* orthorhombic Mn$_{2}$(HPO$_{3}$)F$_{2}$ (Pnma): r2SCAN+U isochoric heat capacity (50 K) 27.0 J/(mol K), isochoric heat capacity (100 K) 74.7 J/(mol K), isochoric heat capacity (200 K) 129.6 J/(mol K), isochoric heat capacity (298 K) 156.6 J/(mol K), isochoric heat capacity (600 K) 193.5 J/(mol K), isochoric heat capacity (1000 K) 209.7 J/(mol K)
* tetragonal Ag$_{2}$MgSnTe$_{4}$ (I$\bar{4}$): r2SCAN+rVV10 isochoric heat capacity (50 K) 100.0 J/(mol K), isochoric heat capacity (100 K) 154.4 J/(mol K), isochoric heat capacity (200 K) 184.8 J/(mol K), isochoric heat capacity (298 K) 192.8 J/(mol K), isochoric heat capacity (600 K) 197.6 J/(mol K), isochoric heat capacity (1000 K) 199.2 J/(mol K)
* orthorhombic CaV$_{3}$O$_{7}$ (Pnma): r2SCAN+U isochoric heat capacity (50 K) 25 J/(mol K), isochoric heat capacity (100 K) 78 J/(mol K), isochoric heat capacity (200 K) 156 J/(mol K), isochoric heat capacity (298 K) 200 J/(mol K), isochoric heat capacity (600 K) 249 J/(mol K), isochoric heat capacity (1000 K) 264 J/(mol K)
* monoclinic Ba$_{3}$P$_{3}$N$_{7}$ (P2/c): r²SCAN isochoric heat capacity (50 K) 47 J/(mol K), isochoric heat capacity (100 K) 96 J/(mol K), isochoric heat capacity (200 K) 168 J/(mol K), isochoric heat capacity (298 K) 216 J/(mol K), isochoric heat capacity (600 K) 283 J/(mol K), isochoric heat capacity (1000 K) 308 J/(mol K)
* hexagonal Mo$_{2}$N (P6$_{3}$/mmc): r²SCAN isochoric heat capacity (50 K) 7.5 J/(mol K), isochoric heat capacity (100 K) 27.3 J/(mol K), isochoric heat capacity (200 K) 50.7 J/(mol K), isochoric heat capacity (298 K) 61.5 J/(mol K), isochoric heat capacity (600 K) 70.8 J/(mol K), isochoric heat capacity (1000 K) 73.5 J/(mol K); vs measured: Mo2N (phase not stated): heat capacity = 60.3 J/(mol K) (294 K, approximate)
* orthorhombic La$_{3}$Pt$_{4}$Zn$_{4}$ (Immm): r²SCAN isochoric heat capacity (50 K) 141 J/(mol K), isochoric heat capacity (100 K) 223 J/(mol K), isochoric heat capacity (200 K) 260 J/(mol K), isochoric heat capacity (298 K) 267 J/(mol K), isochoric heat capacity (600 K) 273 J/(mol K), isochoric heat capacity (1000 K) 274 J/(mol K)
* Tutton's salt Cs$_{2}$Mn(SO$_{4}$)$_{2}$·6H$_{2}$O: r2SCAN+U isochoric heat capacity (50 K) 124 J/(mol K), isochoric heat capacity (100 K) 220 J/(mol K), isochoric heat capacity (200 K) 335 J/(mol K), isochoric heat capacity (298 K) 418 J/(mol K), isochoric heat capacity (600 K) 561 J/(mol K), isochoric heat capacity (1000 K) 642 J/(mol K)
* orthorhombic NdScO$_{3}$ (Pnma): r²SCAN isochoric heat capacity (50 K) 15.0 J/(mol K), isochoric heat capacity (100 K) 40.5 J/(mol K), isochoric heat capacity (200 K) 80.5 J/(mol K), isochoric heat capacity (298 K) 99.5 J/(mol K), isochoric heat capacity (600 K) 117.5 J/(mol K), isochoric heat capacity (1000 K) 122.0 J/(mol K)
* teepleite (Na$_{2}$[B(OH)$_{4}$]Cl): r²SCAN isochoric heat capacity (50 K) 31 J/(mol K), isochoric heat capacity (100 K) 83 J/(mol K), isochoric heat capacity (200 K) 139 J/(mol K), isochoric heat capacity (298 K) 174 J/(mol K), isochoric heat capacity (600 K) 229 J/(mol K), isochoric heat capacity (1000 K) 254 J/(mol K)
* orthorhombic Sr$_{2}$CaAlO$_{4}$F (Fmmm): r²SCAN isochoric heat capacity (50 K) 32.4 J/(mol K), isochoric heat capacity (100 K) 90.0 J/(mol K), isochoric heat capacity (200 K) 152.1 J/(mol K), isochoric heat capacity (298 K) 181.8 J/(mol K), isochoric heat capacity (600 K) 210.6 J/(mol K), isochoric heat capacity (1000 K) 219.6 J/(mol K)
* rhombohedral Pr$_{4}$Si$_{3}$S$_{12}$ (R3c): r²SCAN isochoric heat capacity (50 K) 112 J/(mol K), isochoric heat capacity (100 K) 238 J/(mol K), isochoric heat capacity (200 K) 363 J/(mol K), isochoric heat capacity (298 K) 414 J/(mol K), isochoric heat capacity (600 K) 456 J/(mol K), isochoric heat capacity (1000 K) 467 J/(mol K)
* rhombohedral VSiF$_{6}$ (R$\bar{3}$): r2SCAN+U isochoric heat capacity (50 K) 20.8 J/(mol K), isochoric heat capacity (100 K) 57.6 J/(mol K), isochoric heat capacity (200 K) 115.2 J/(mol K), isochoric heat capacity (298 K) 148.0 J/(mol K), isochoric heat capacity (600 K) 183.2 J/(mol K), isochoric heat capacity (1000 K) 193.6 J/(mol K)
* cubic Pr$_{3}$Sb$_{5}$O$_{12}$ (I$\bar{4}$3m): r²SCAN isochoric heat capacity (50 K) 94 J/(mol K), isochoric heat capacity (100 K) 208 J/(mol K), isochoric heat capacity (200 K) 342 J/(mol K), isochoric heat capacity (298 K) 408 J/(mol K), isochoric heat capacity (600 K) 472 J/(mol K), isochoric heat capacity (1000 K) 488 J/(mol K)
* ε-TiO: r2SCAN+U isochoric heat capacity (50 K) 1.8 J/(mol K), isochoric heat capacity (100 K) 10.4 J/(mol K), isochoric heat capacity (200 K) 27.8 J/(mol K), isochoric heat capacity (298 K) 37.2 J/(mol K), isochoric heat capacity (600 K) 46.2 J/(mol K), isochoric heat capacity (1000 K) 48.4 J/(mol K); vs measured: TiO (phase not stated): heat capacity = 39.9 J/(mol K) (298 K)
* CaAgScS3 (P21/m): r²SCAN isochoric heat capacity (50 K) 37.8 J/(mol K), isochoric heat capacity (100 K) 86.4 J/(mol K), isochoric heat capacity (200 K) 127.2 J/(mol K), isochoric heat capacity (298 K) 138.6 J/(mol K), isochoric heat capacity (600 K) 147.0 J/(mol K), isochoric heat capacity (1000 K) 148.8 J/(mol K)
* tetragonal NpOCl$_{4}$ (I4/m): r2SCAN+rVV10 isochoric heat capacity (50 K) 53.4 J/(mol K), isochoric heat capacity (100 K) 91.8 J/(mol K), isochoric heat capacity (200 K) 124.8 J/(mol K), isochoric heat capacity (298 K) 136.8 J/(mol K), isochoric heat capacity (600 K) 145.8 J/(mol K), isochoric heat capacity (1000 K) 148.2 J/(mol K)